Computed values

[r2SCAN+U+rVV10] NH4CoPO4·H2O in No. 62: EFG Vzz (N) = 0.99 ×10²¹ V/m², quadrupole asymmetry parameter for nitrogen = 0.85, magnitude of CQ(N) = 0.487 MHz, highest zero-field quadrupole resonance frequency of the N nuclei = 0.469 MHz, EFG Vzz (Co) = 10.1 ×10²¹ V/m², quadrupole asymmetry parameter for cobalt = 0.37
[DFT (r2SCAN)] Ca12MgAg6 in No. 204: EFG Vzz (Ca) = 1.16 ×10²¹ V/m², quadrupole asymmetry parameter for calcium = 0.45, magnitude of CQ(Ca) = 1.14 MHz, highest zero-field quadrupole resonance frequency of the Ca nuclei = 0.240 MHz, EFG Vzz (Mg) = 0.00 ×10²¹ V/m², EFG Vzz (Ag) = 7.25 ×10²¹ V/m²
[r2SCAN+rVV10] InOF in Pmmn: EFG Vzz (In) = 10.3 ×10²¹ V/m², quadrupole asymmetry parameter for indium = 0.89, magnitude of CQ(In) = 193 MHz, highest zero-field quadrupole resonance frequency of the In nuclei = 29.9 MHz, EFG Vzz (O) = 3.52 ×10²¹ V/m², quadrupole asymmetry parameter for oxygen = 0.23
[DFT (r2SCAN)] Ti6CuGa5 in No. 65: EFG Vzz (Cu) = -2.49 ×10²¹ V/m², quadrupole asymmetry parameter for copper = 0.08, magnitude of CQ(Cu) = 13.2 MHz, highest zero-field quadrupole resonance frequency of the Cu nuclei = 6.62 MHz
[DFT (r2SCAN)] Ag2NiCr3Se8 in No. 166: EFG Vzz (Ag) = -0.79 ×10²¹ V/m², quadrupole asymmetry parameter for silver = 0.00, EFG Vzz (Ni) = 0.09 ×10²¹ V/m², quadrupole asymmetry parameter for nickel = 0.00, magnitude of CQ(Ni) = 0.356 MHz, highest zero-field quadrupole resonance frequency of the Ni nuclei = 0.178 MHz
[DFT (r2SCAN)] SrSc4Ni5 in No. 123: EFG Vzz (Sr) = -11.7 ×10²¹ V/m², quadrupole asymmetry parameter for strontium = 0.00, magnitude of CQ(Sr) = 86.5 MHz, highest zero-field quadrupole resonance frequency of the Sr nuclei = 14.4 MHz
[DFT (r2SCAN)] MgTi2Ga2 in No. 127: EFG Vzz (Mg) = 0.41 ×10²¹ V/m², quadrupole asymmetry parameter for magnesium = 0.00, magnitude of CQ(Mg) = 2.00 MHz, highest zero-field quadrupole resonance frequency of the Mg nuclei = 0.599 MHz, EFG Vzz (Ti) = 4.55 ×10²¹ V/m², quadrupole asymmetry parameter for titanium = 0.12
[r2SCAN+rVV10] HgZnTe2 in No. 26: EFG Vzz (Zn) = 0.77 ×10²¹ V/m², quadrupole asymmetry parameter for zinc = 0.20, magnitude of CQ(Zn) = 2.27 MHz, highest zero-field quadrupole resonance frequency of the Zn nuclei = 0.675 MHz